Simulation summary

1. orthorhombic W5Ru3 (space group Cmmm): r²SCAN V/N 15.1 Å^3/atom